First-principles data

compound	space group	system	theory	μh (AMSET, 600 K) [cm²/(V s)]	AMSET hole mobility along the second-best axis at 600 K [cm²/(V s)]	relative contribution of polar optical phonons to hole scattering in the pure crystal at 600 K [%]	polar optical phonon scattering rate of holes in the pure crystal at 600 K [per ps]	AMSET carrier mobility at a p-type doping level of 10¹⁹ cm⁻³ and T = 600 K [cm²/(V s)]	AMSET electrical conductivity at 600 K for a hole concentration of 10¹⁹ cm⁻³ [S/cm]
Hg2GeTe4	I-4	temperature: 600, bands: hse06, carriers: holes, doping: 19	AMSET without the carriers' screening of phonons (r2SCAN's bands fitted to HSE06's, with spin-orbit coupling)	40	40	93	89.9	35	56